Computed values

According to MS1, CoV in Pm-3m has a cell volume V of 24.16 Å³ and a number of atoms in the cell of 2.
According to PBE+D3, OSn in Pmn21 (remark: doubtful: it relaxed to a cell whose proportions differ from the given one's by over 8%) has a volume of the unit cell of 80.01 Å³ and a number of formula units Z of 2.